Simulation summary

Crystal, Space group, System, Method, Remark, E_vac − EF [eV]
Cu2Y2O5, C2/m, "(100) slab, 17.2 Å thick film", DFT-HSE06, doubtful, 4.92
Zr5O2, C2/c, (22-1) surface, DFT-r2SCAN, -, 3.61
Hf2Te3, P2_1/m, "(100) slab, 13.9 Å thick film", DFT-PBEsol, -, 4.26
Cu4Pd4Ba5, Immm, (010) slab, r2SCAN+rVV10, -, 2.15
IrNiMg, Imma, "(001) slab, terminated by 2 Ni over Mg", DFT-r2SCAN, -, 4.32
Er5Au2Sb, I4/mcm, "(101) surface, ending in Er over Er and Er", DFT-r2SCAN, -, 3.08
Be12Nb, I4/mmm, "(100) slab, terminated by NbBe4 over Be", DFT-r2SCAN, -, 4.97
RhSr6Sb2, P-62m, "(10-10) slab, 15.0 Å thick film", r2SCAN+SOC, -, 2.39
RuCuZn2, -, "(110) film, about 8 Å thick, with Ni for the outermost Cu", DFT-PBEsol, -, 4.72
Nb2SnS4, R-3m, (0001) slab, r2SCAN+rVV10, -, 6.03
Heusler CuAuZn2, Fm-3m, "(111) surface, ending in Zn over Au", DFT-r2SCAN, -, 4.41
ThCr2Ge2, I4/mmm, "(101) surface, ending in Ge over Cr", DFT-r2SCAN, -, 4.69